scandium gold sulfide Sc4AuS2 (Cmcm, No. 63) | DFT-r2SCAN | mean Bader charge (Sc) 1.47 e | mean Bader charge (Au) -2.48 e | mean Bader charge (S) -1.70 e
Ni2Co4Al3 intermetallic (P-3m1, No. 164), at the lattice parameters of Ti2Co4Al3 | PBEsol+DMFT | computed band gap 0.00 eV